Task: estimate the r²SCAN result for hexagonal B1 Fe5 in P-6m2.
Answer: unit-cell volume 66.54 Å³ and number of atoms in the cell 6

Q: What does PET-OMat-S (machine-learned potential) give for MnZn4Sn in R3m (remark: doubtful)?
A: The unit cell volume (hexagonal axes, Z = 3) is 303.3 Å³.

Task: estimate the PW91 result for wurtzite magnesium telluride.
Answer: volume of the conventional unit cell 137.1 Å³, number of atoms in the cell 4 and volume per atom 34.27 Å³

Task: estimate the r2SCAN+rVV10 result for tetragonal Be1 C2 Ni1 V2 in P-4m2.
Answer: cell volume V (Z = 1) 49.92 Å³